Compound	Symmetry	Method	Result
orthorhombic calcium chloride iodide (CaICl)	Pnma	r2SCAN+rVV10	unit cell volume 336.0 Å³; number of formula units Z 4; volume per atom 28.00 Å³
orthorhombic Sc3BO6	Pnma	r2SCAN+rVV10	unit cell volume 430.4 Å³; number of formula units Z 4
orthorhombic Ta2W3Ge2Si8	Fmm2	r²SCAN	unit cell volume 848.9 Å³; number of formula units Z 4
rhombohedral Sr2CaPd3Pt6	R-3m	r²SCAN	unit cell volume (hexagonal axes) 682.9 Å³; number of atoms in the cell 36; volume per atom 18.97 Å³
alpha-ThSi2-type LaSi2	I41/amd	PET-MAD-S 1.6 (machine-learned potential)	unit cell volume (12 atoms) 258.1 Å³
monoclinic Bi3P	Cm	AM05	unit cell volume 241.5 Å³; number of formula units Z 2
tetragonal Nb8Cu	I4/mmm	GFN1-xTB (tight binding)	unit cell volume 333.0 Å³; number of atoms in the cell 18
rhombohedral Bi2Ge5As2Te11	R3m	r2SCAN+rVV10	unit cell volume (hexagonal axes, Z = 3) 1729 Å³
orthorhombic Ti2GaAl	Pmmm	PET-OMAD-S (machine-learned potential)	unit cell volume (4 atoms) 61.64 Å³
CdGeN2	Pca21	r²SCAN	unit cell volume (Z = 8) 418.6 Å³; volume per atom 13.08 Å³
monoclinic La2SnTe	C2/c	r2SCAN+rVV10	unit cell volume (32 atoms) 1116 Å³
trigonal ScCo3Al2	P-3m1	r²SCAN	unit cell volume 150.8 Å³; number of atoms in the cell 12
Mg5Al2Zn	Amm2	r²SCAN	unit cell volume 309.8 Å³; number of formula units Z 2
hexagonal Sc2GeSe	P63/mmc	GGA-PBEsol	unit cell volume 162.2 Å³; number of atoms in the cell 8
monoclinic PdAu2Cu3Sn2	Pm	PET-OMat-S (machine-learned potential)	unit cell volume 132.6 Å³; number of formula units Z 1
Sc5CoAg4	P4/mmm	GGA-PBEsol	unit cell volume (Z = 1) 183.6 Å³
hexagonal WGeSi	P-62m	HSE	unit cell volume 135.8 Å³; number of atoms in the cell 9
Ba3Ga2Ge2	Immm	GGA-PBEsol	unit cell volume (Z = 2) 424.5 Å³; volume per atom 30.32 Å³
Ag2Al	C2/c	PET-OMAD-S (machine-learned potential)	unit cell volume (12 atoms) 192.6 Å³; volume per atom 16.05 Å³
Sr2AgAs	Fm-3m	BEEF-vdW	unit cell volume 468.6 Å³; number of atoms in the cell 16; volume per atom 29.29 Å³
monoclinic MnAl2	C2/c	r²SCAN	unit cell volume 169.4 Å³; number of formula units Z 4; volume per atom 14.12 Å³
hexagonal RbZrBr3	P63/mmc	PET-OMat-S (machine-learned potential)	unit cell volume (Z = 2) 333.1 Å³
orthorhombic RbKIn2PbSn	Imm2	MS-PBEl	unit cell volume (Z = 4) 886.7 Å³
rhombohedral WSn3S4Se4	R3m	SevenNet-l3i5 (machine-learned potential)	unit cell volume (hexagonal axes) 933.4 Å³; number of formula units Z 3; volume per atom 25.93 Å³
Au2Ga2Se3Te	P3m1	PBE+D3(BJ)	unit cell volume 203.6 Å³; number of formula units Z 1
trigonal SnGe6Si	P3m1	GGA-PBEsol	unit cell volume 191.0 Å³; number of formula units Z 1; volume per atom 23.87 Å³
tetragonal Ag4HfTe4	I-42m	r²SCAN	unit cell volume 547.0 Å³; number of atoms in the cell 18
cubic Ba2SnTiO6	Fm-3m	PET-MAD-S 1.6 (machine-learned potential)	unit cell volume 536.8 Å³; number of atoms in the cell 40
K2HF	R-3m	r²SCAN	unit cell volume (hexagonal axes, 12 atoms) 244.3 Å³; volume per atom 20.36 Å³
ZnGa6SiN8	P-42m	r²SCAN	unit cell volume 177.9 Å³; number of formula units Z 1
orthorhombic RbAgCdTe2	Pnma	HSE06+D3	unit cell volume (20 atoms) 626.2 Å³; volume per atom 31.31 Å³
trigonal dititanium nitride (Ti2N)	P-31m	r2SCAN+D3(BJ)	unit cell volume 107.9 Å³; number of atoms in the cell 9